Simulation summary

| Crystal | Symmetry | Theory | Computed electronic band gap [eV] |
|---|---|---|---|
| triclinic C₁₃H₁₂AlCl₃N₂ | P1̄ | HSE06 | 4.00 |
| monoclinic EuVO₃Cl | P2₁/c | HSE06 | 0.00 |
| tetragonal VWRh₆ | P4/mmm | HSEsol | 0.00 |
| rhombohedral MgZrAs₂Se₆ | R3̄m | r2SCAN+rVV10 | 0.31 |
| trigonal BaNiIO₆ | P312 | r²SCAN | 0.59 |
| Sr2Ag3US6 | C2/m | HSE06 | 1.93 |
| monoclinic Mg₂HgSe₃ | Cc | GW (G0W0 from r2SCAN) | 2.69 |
| monoclinic ordered In₀.₅Al₀.₅S | C2/m | HSE06 | 1.03 |